{"formula": "Ho6RhBi2", "sg": "P-62m", "xc": "r2SCAN+rVV10", "B0 [GPa]": 68}
{"formula": "Hg3Zn5S5Se3", "sg": "P3m1", "xc": "Stillinger-Weber (force field)", "B0 [GPa]": 76}
{"formula": "MgZr6Sn", "sg": "P-6m2", "xc": "r2SCAN", "B0 [GPa]": 94}
{"formula": "Er3Pt2Si3", "sg": "Cmcm", "xc": "r2SCAN", "B0 [GPa]": 122}
{"formula": "Zr8C3Sb2N3", "sg": "P-3m1", "xc": "r2SCAN", "B0 [GPa]": 185}
{"formula": "orthorhombic Gd2TiO5", "xc": "r2SCAN", "B0 [GPa]": 142}
{"formula": "WPt2Au", "sg": "P4/mmm", "xc": "r2SCAN", "B0 [GPa]": 232}
{"formula": "Mn4SiO4(TeO3)Cl2", "sg": "P21/m", "xc": "r2SCAN+U+rVV10", "B0 [GPa]": 68}
{"formula": "Sc3Mg3Zn2", "sg": "R3m", "xc": "r2SCAN", "B0 [GPa]": 59}
{"formula": "Zr2Ni3CuAl2", "sg": "P3m1", "xc": "r2SCAN", "B0 [GPa]": 154}
{"formula": "CaFeAuP", "sg": "P4/nmm", "xc": "r2SCAN", "B0 [GPa]": 77}
{"formula": "Pd2CuIn", "sg": "I4/mmm", "xc": "PBEsol", "B0 [GPa]": 164}
{"formula": "LiMgV4N6", "sg": "P6322", "xc": "r2SCAN", "B0 [GPa]": 266}
{"formula": "Mg2Zn2STe3", "sg": "Pm", "xc": "PBEsol", "B0 [GPa]": 45}
{"formula": "MgB12C2", "sg": "Imma", "xc": "r2SCAN", "B0 [GPa]": 234}
{"formula": "ScHfRhGa", "sg": "P4mm", "xc": "r2SCAN", "B0 [GPa]": 118}
{"formula": "Hf2Ni", "sg": "I4/mcm", "xc": "PBEsol", "B0 [GPa]": 143}
{"formula": "CaNiC2", "sg": "Amm2", "xc": "r2SCAN", "B0 [GPa]": 120}
{"formula": "Ag2WSe4", "sg": "I-42m", "xc": "r2SCAN+rVV10", "B0 [GPa]": 24}
{"formula": "IrMoO4", "sg": "Cmmm", "xc": "r2SCAN+U", "B0 [GPa]": 264}
{"formula": "CrFe2Rh9", "sg": "P4/mmm", "xc": "r2SCAN", "B0 [GPa]": 241}
{"formula": "La4Sb2Te", "sg": "I4/mmm", "xc": "r2SCAN+rVV10", "B0 [GPa]": 57}
{"formula": "double perovskite Ba2ZnUO6", "xc": "r2SCAN+U", "B0 [GPa]": 123}
{"formula": "HfTaN2", "sg": "P4/mmm", "xc": "r2SCAN+rVV10", "B0 [GPa]": 321}